We ran r2SCAN + SOC on orthorhombic K2CuNbS4 (Fddd, No. 70) and found that its valence spin splitting is 0.00 meV, its valence spin splitting coefficient α is 0.00 eV Å, its conduction spin splitting is 0.00 meV and its conduction spin splitting coefficient α is 0.00 eV Å.

We ran r2SCAN + SOC on orthorhombic K2Na3SiP3 (Pnma, No. 62) and found that its valence spin splitting is 0.00 meV, its valence spin splitting coefficient α is 0.00 eV Å, its conduction spin splitting is 0.00 meV and its conduction spin splitting coefficient α is 0.00 eV Å.

We ran r2SCAN + SOC on monoclinic MgF2·2H2O (C2/m, No. 12) and found that its valence spin splitting is 0.00 meV, its valence spin splitting coefficient α is 0.00 eV Å, its conduction spin splitting is 0.00 meV and its conduction spin splitting coefficient α is 0.00 eV Å.

When tetragonal Sr4GeS5 (I4, No. 79) is calculated with r2SCAN + SOC, the valence spin splitting is 0.00 meV and the conduction spin splitting is 0.00 meV.

When orthorhombic silicon(IV) oxide (SiO2) (Cmce, No. 64) is calculated with r2SCAN + SOC, the valence spin splitting is 0.00 meV, the valence spin splitting coefficient α is 0.00 eV Å, the conduction spin splitting is 0.00 meV and the conduction spin splitting coefficient α is 0.00 eV Å.

When monoclinic Rb2MgBe2Se4 (C2/m, No. 12) is calculated with r2SCAN + SOC, the valence spin splitting is 0.00 meV, the valence spin splitting coefficient α is 0.00 eV Å, the conduction spin splitting is 0.00 meV and the conduction spin splitting coefficient α is 0.00 eV Å.

When triclinic AgBSe2 (P-1, No. 2) is calculated with r2SCAN + SOC, the valence spin splitting is 0.00 meV, the valence spin splitting coefficient α is 0.00 eV Å, the conduction spin splitting is 0.00 meV and the conduction spin splitting coefficient α is 0.00 eV Å.

We ran r2SCAN + SOC on orthorhombic mercury(II) sulfate (HgSO4) (Pmn21, No. 31) and found that its valence spin splitting is 37 meV and its conduction spin splitting is 0.00 meV.

When Y(TeO3)F (P21/m) is calculated with r2SCAN + SOC, the valence spin splitting is 0.00 meV, the valence spin splitting coefficient α is 0.00 eV Å, the conduction spin splitting is 0.00 meV and the conduction spin splitting coefficient α is 0.00 eV Å.

When tetragonal RbLi2CuSe2 (I4/mmm, No. 139) is calculated with r2SCAN + SOC, the valence spin splitting is 0.00 meV, the valence spin splitting coefficient α is 0.00 eV Å, the conduction spin splitting is 0.00 meV and the conduction spin splitting coefficient α is 0.00 eV Å.

When tetragonal Tl2PbBr2F2 (I4/mmm, No. 139) is calculated with r2SCAN + SOC, the valence spin splitting is 0.00 meV, the valence spin splitting coefficient α is 0.00 eV Å, the conduction spin splitting is 0.00 meV and the conduction spin splitting coefficient α is 0.00 eV Å.

When monoclinic SrPbO2 (P21/m, No. 11) is calculated with r2SCAN + SOC, the valence spin splitting is 0.00 meV, the valence spin splitting coefficient α is 0.00 eV Å, the conduction spin splitting is 0.00 meV and the conduction spin splitting coefficient α is 0.00 eV Å.

When monoclinic C11H12O4 (Cc, No. 9) is calculated with r2SCAN + SOC, the valence spin splitting is 0.00 meV and the conduction spin splitting is 0.00 meV.

When triclinic Rb4PdAs2S8 (P-1, No. 2) is calculated with r2SCAN + SOC, the valence spin splitting is 0.00 meV, the valence spin splitting coefficient α is 0.00 eV Å, the conduction spin splitting is 0.00 meV and the conduction spin splitting coefficient α is 0.00 eV Å.

When triclinic C24H19NO5S (P1, No. 1) is calculated with r2SCAN + SOC, the valence spin splitting is 0.00 meV and the conduction spin splitting is 0.00 meV.

We ran r2SCAN + SOC on orthorhombic NaAgCaBr4 (Imma, No. 74) and found that its valence spin splitting is 0.00 meV, its valence spin splitting coefficient α is 0.00 eV Å, its conduction spin splitting is 0.00 meV and its conduction spin splitting coefficient α is 0.00 eV Å.

When orthorhombic TlSrBr2Cl (Cmcm, No. 63) is calculated with r2SCAN + SOC, the valence spin splitting is 0.00 meV, the valence spin splitting coefficient α is 0.00 eV Å, the conduction spin splitting is 0.00 meV and the conduction spin splitting coefficient α is 0.00 eV Å.

When Na2Li2PbO4 (C2/m) is calculated with r2SCAN + SOC, the valence spin splitting is 0.00 meV, the valence spin splitting coefficient α is 0.00 eV Å, the conduction spin splitting is 0.00 meV and the conduction spin splitting coefficient α is 0.00 eV Å.

We ran r2SCAN + SOC on trigonal Na4Zr5O12 (P-3m1, No. 164) and found that its valence spin splitting is 0.00 meV, its valence spin splitting coefficient α is 0.00 eV Å, its conduction spin splitting is 0.00 meV and its conduction spin splitting coefficient α is 0.00 eV Å.

We ran r2SCAN + SOC on rhombohedral IrSe2F (R3m, No. 160) and found that its valence spin splitting is 110 meV and its conduction spin splitting is 290 meV.

We ran r2SCAN + SOC on monoclinic BaSrAg2H6 (C2/c, No. 15) and found that its valence spin splitting is 0.00 meV, its valence spin splitting coefficient α is 0.00 eV Å, its conduction spin splitting is 0.00 meV and its conduction spin splitting coefficient α is 0.00 eV Å.

We ran r2SCAN + SOC on tetragonal NH4TlCl4 (I41/a, No. 88) and found that its valence spin splitting is 0.00 meV, its valence spin splitting coefficient α is 0.00 eV Å, its conduction spin splitting is 0.00 meV and its conduction spin splitting coefficient α is 0.00 eV Å.

We ran r2SCAN + SOC on AgHg2InS4 (I-42m) and found that its valence spin splitting is 8 meV, its valence spin splitting coefficient α is 0.26 eV Å, its conduction spin splitting is 0.00 meV and its conduction spin splitting coefficient α is 0.22 eV Å.

When monoclinic RbNb2PS10 (Pc, No. 7) is calculated with r2SCAN + SOC, the valence spin splitting is 4 meV and the conduction spin splitting is 11 meV.

When rhombohedral HgHfF6 (R-3, No. 148) is calculated with r2SCAN + SOC, the valence spin splitting is 0.00 meV, the valence spin splitting coefficient α is 0.00 eV Å, the conduction spin splitting is 0.00 meV and the conduction spin splitting coefficient α is 0.00 eV Å.

When triclinic Cs4PdP2S8 (P-1, No. 2) is calculated with r2SCAN + SOC, the valence spin splitting is 0.00 meV, the valence spin splitting coefficient α is 0.00 eV Å, the conduction spin splitting is 0.00 meV and the conduction spin splitting coefficient α is 0.00 eV Å.

We ran r2SCAN + SOC on triclinic C9H15N5O3 (P-1, No. 2) and found that its valence spin splitting is 0.00 meV, its valence spin splitting coefficient α is 0.00 eV Å, its conduction spin splitting is 0.00 meV and its conduction spin splitting coefficient α is 0.00 eV Å.

When AgPdO2 (C2/m) is calculated with r2SCAN + SOC, the valence spin splitting is 0.00 meV, the valence spin splitting coefficient α is 0.00 eV Å, the conduction spin splitting is 0.00 meV and the conduction spin splitting coefficient α is 0.00 eV Å.

We ran r2SCAN + SOC on Zr3Pt3Sb4 (I-43d) and found that its valence spin splitting is 80 meV and its conduction spin splitting is 3 meV.

When tetragonal Fr2US4 (I4/mmm, No. 139) is calculated with r2SCAN + SOC, the valence spin splitting is 0.00 meV, the valence spin splitting coefficient α is 0.00 eV Å, the conduction spin splitting is 0.00 meV and the conduction spin splitting coefficient α is 0.00 eV Å.

We ran r2SCAN + SOC on hexagonal silicon diphosphate (SiP2O7) (P63/m, No. 176) and found that its valence spin splitting is 0.00 meV, its valence spin splitting coefficient α is 0.00 eV Å, its conduction spin splitting is 0.00 meV and its conduction spin splitting coefficient α is 0.00 eV Å.

When CuAuSe3S (P21/m) is calculated with r2SCAN + SOC, the valence spin splitting is 0.00 meV, the valence spin splitting coefficient α is 0.00 eV Å, the conduction spin splitting is 0.00 meV and the conduction spin splitting coefficient α is 0.00 eV Å.